Computed values

Within SevenNet-l3i5 (machine-learned potential), BaPtBiO6 (space group P-31c) is found to have a unit-cell volume of 307.5 Å³, a number of formula units Z of 2 and a volume per atom of 17.08 Å³.
Within r2SCAN+D3(BJ), monoclinic Cs6B2S5O (space group Pm) is found to have a unit cell volume (Z = 1) of 660.7 Å³.
cubic Cs2NiCl6 (space group Fm-3m) was studied in DFT (PBE), where its cell volume equals 1148 Å³ and its number of atoms in the cell equals 36.
orthorhombic scandium(III) selenide (Sc2Se3) (space group Immm) was studied in r2SCAN+rVV10, where its unit-cell volume equals 240.7 Å³ and its number of formula units Z equals 2.